DFT (r2SCAN) gives orthorhombic CuMg₂Pt (space group No. 47) a quadrupole coupling size (Cu) of 7.29 MHz and a highest NQR line (Cu) of 3.66 MHz.
DFT (r2SCAN) predicts that LaCrOSe2 (space group C2/m) has an elastic constant (C44) of 56.3 GPa, an elastic constant (C55) of 41.8 GPa, an elastic constant (C66) of 60.8 GPa, an elastic constant (C15) of -2.0 GPa, an elastic constant (C25) of -7.3 GPa and an elastic constant (C35) of 1.5 GPa.
DFT (r2SCAN) gives hexagonal Sb₂VZr₆ (space group No. 189) a sizes of spin moments (with spin-orbit coupling, V) of 1.33 μB.
r2SCAN+U predicts that Mg2V3O8 (space group C2/m) (at 600 K) has a lattice thermal conductivity of 3.6 W/(m K), an isotopically pure lattice thermal conductivity of 3.6 W/(m K), a lattice thermal conductivity in 100 nm grains of 3.1 W/(m K), a lattice thermal diffusivity of 1.0 mm²/s, an isochoric heat capacity of 3.62 MJ/(m³ K) and a heat capacity weighted anharmonic linewidth percent of frequency of 6.5.